Simulation summary

formula & space group & system & theory & remark & result \\
\hline
Lu3ScO6 & R-3 & interstitial Sc & r2SCAN with HSE06 band edges & - & zero phonon line (hole capture at charge +2) 3.92 eV; relaxation energy (hole capture at charge +2) 1.17 eV; mean phonon energy (hole capture at charge +2) 50 meV; lower bound on the Huang Rhys factor (hole capture at charge +2) 23.3; classical barrier to nonradiative capture (hole capture at charge +2) 1.62 eV; emission peak if radiative (hole capture at charge +2) 2.75 eV \\
AgHfZn & I4mm, tetragonal & neutral missing zinc atom (VZn), 27-site supercell, all Δμ = 0 relative to the elemental phases & DFT-PBEsol & - & formation energy 1.7 eV \\
FeNi6As & P4/mmm & - & r2SCAN + SOC & - & spin magnetisation 0.88 T \\
Bi$_7$Cl$_8$O$_8$Pb & P4mm, tetragonal & (001) facet & r2SCAN+rVV10 & - & surface energy 0.2 J/m2 \\
Co$_2$GaSn & Fm$\bar{3}$m, cubic & (210) facet & DFT (r2SCAN) & - & surface energy 1.3 J/m2 \\
Mn$_4$Ni$_{15}$Sb & P4/mmm, tetragonal & - & DFT (r2SCAN) & - & formation energy -0.2 eV/atom \\
SrPtOsO6 & P312 & - & r2SCAN shifted to the HSE06 gap & - & calculated onset above band gap 0.25 eV; onset of direct absorption at 10 per μm 1.46 eV; direct absorption at 589 nm 0.11 per μm; efficiency of an ideal solar cell 0.5 μm thick by direct absorption 22.5 % \\
CdLiN & R3m, rhombohedral & - & DFT (r2SCAN) & - & formation energy -0.2 eV/atom \\
Ta5FeRu4 & P4/mmm & - & DFT (r2SCAN) & - & magnetisation 0.094 T; spin polarisation at Fermi level 42 % \\
AlBa & I4/mmm, tetragonal & - & DFT-PBEsol & - & density of states within about 0.2 eV of the Fermi level 0.825 states/eV per atom \\
BaHKO & P4/nmm, tetragonal & - & revTPSS & doubtful: it includes the strain energy of another functional's geometry & formation energy -1.2 eV/atom \\
Cu$_2$Sc & I4/mmm, tetragonal & - & DFT (r2SCAN) & - & mean Bader charge (Sc) 1.52 e; mean Bader charge (Cu) -0.76 e \\
cubic Ba$_3$SnO(110)/tetragonal ZnSnP$_2$(110) interface & - & - & r2SCAN+rVV10 & this method failed a lab check: work of separation & work of separation 1.27 J/m² \\
Au$_2$In$_2$Sn$_3$ & I4/mmm, tetragonal & - & DFT-PBEsol & - & bulk modulus 64 GPa \\
Ga$_3$LaPd & Cmcm, orthorhombic & - & DFT (r2SCAN) & - & reflectance (450 nm) 47 %; reflectance (550 nm) 50 %; reflectance (633 nm) 53 %; reflectance (650 nm) 54 % \\
IrSi$_2$Zr$_2$ & P4/mbm, tetragonal & - & DFT (r2SCAN) & - & field gradient Vzz (Zr) -4.26 ×10²¹ V/m²; field gradient's asymmetry (Zr) 0.62; quadrupole coupling size (Zr) 18.1 MHz; highest NQR line (Zr) 5.11 MHz; field gradient's asymmetry (Si) 0.05 \\
CGeTi$_2$ MAX phase & P6$_3$/mmc, hexagonal & - & r2SCAN, for its lowest face & - & surface energy 1.83 J/m²; work function 4.05 eV \\
MnRh$_4$Zn$_3$ & Pmmm, orthorhombic & - & DFT (r2SCAN) & - & resistivity times mean free path along worst axis 16.3 ×10⁻¹⁶ Ω m²; spin polarisation of current -18 % \\
In$_8$MnSc$_7$Se$_{16}$ & C2/m, monoclinic & - & HSEsol & - & magnetic moment 0.2 μB/atom \\
IrCu2Zn2 & C2/c & - & DFT (r2SCAN) & - & permittivity at 633 nm (ε1) -8.1; permittivity at 633 nm (ε2) 18 \\
hexagonal Tc(10$\bar{1}$1)/cubic ZnS(110) interface & - & - & r2SCAN+rVV10 & this method failed a lab check: work of separation & work of separation 2.39 J/m² \\
ordered Mg$_{0.125}$Zn$_{0.875}$O & P3m1, trigonal & +1.5% biaxial strain parallel to (0001) & DFT-PBEsol & - & lowest optical phonon at the zone centre (negative if imaginary) 87.27 cm⁻¹ \\
C$_2$SeSnTi$_4$ & P$\bar{6}$m2, hexagonal & - & DFT (r2SCAN) & - & volume 14 Å³/atom \\
4BS (4BS) & - & - & DFT (r2SCAN) & - & mean Bader charge (Pb) 1.32 e; mean Bader charge (S) 4.03 e; mean Bader charge (O) -1.33 e \\